Simulation summary

According to r2SCAN+rVV10, an ordered InTe0.5S2.5(1 0 0) slab (space group Pnma, No. 62) has a surface energy σ of 0.29 J/m².
According to DFT (r2SCAN), an orthorhombic Ba2SiO4(0 0 1) slab has a surface energy σ of 0.65 J/m².
At the DFT (r2SCAN) level, a Cd31SnSe24S8(1 0 0) slab (space group Cm, No. 8) shows a surface energy σ of 0.29 J/m².
According to r2SCAN+rVV10, the (1 0 0) face of calcium tin phosphide CaSnP (space group P4/nmm, No. 129) (half a plane of CaSnP termination above CaSnP) has a surface energy σ of 0.87 J/m².
At the DFT (r2SCAN) level, the (0001) surface of ScFe6Ge6 (space group P6/mmm) (ending in half a plane of Ge over Ge) shows a surface energy σ of 1.40 J/m².
According to MACE-MPA-0 (machine-learned potential), the (11-20) face of CaAu2AgAl2 intermetallic (space group P-3m1, No. 164) (slab thickness = 8.9 Å) has a surface energy σ of 0.88 J/m².
According to DFT (r2SCAN), the (001) surface of Ga2Ge2Te (space group I41/amd) has a surface energy σ of 0.64 J/m².
At the r2SCAN+U level, the (1 1 2) face of manganese molybdenum oxide Mn2MoO5 (space group I41/amd, No. 141) shows a surface energy σ of 0.57 J/m².
According to r2SCAN+rVV10, a Mg3Se2S(21-30) slab (space group P63/mmc, No. 194) has a surface energy σ of 0.81 J/m².
At the r2SCAN+rVV10 level, an inverse perovskite Sr3GeO(1 2 1) slab (space group Pnma, No. 62) shows a surface energy σ of 0.80 J/m².
According to DFT (r2SCAN), a SrGa2As2O7(0001) slab (space group R32, No. 155) has a surface energy σ of 0.76 J/m².
According to DFT (PBEsol), a wurtzite HgSe(11-20) slab has a surface energy σ of 0.17 J/m².
At the DFT (r2SCAN) level, a tetragonal GeP(1 0 0) slab (GeP termination above GeP) shows a surface energy σ of 0.37 J/m².
According to DFT (PBEsol), the (10-10) face of KPbBi intermetallic (space group P63mc, No. 186) (slab thickness = 12.1 Å) has a surface energy σ of 0.52 J/m².
According to DFT (PBEsol), the (0 1 1) face of strontium rhenium carbide Sr2ReC2 (space group Pnma, No. 62) has a surface energy σ of 0.78 J/m².
According to r2SCAN+U, a LaCrTeO6(10-10) slab (space group P-31c, No. 163) (Cr (out of CrTe) termination above half a plane of O, half a plane of O, Te (out of CrTe) and La2O4) has a surface energy σ of 1.29 J/m².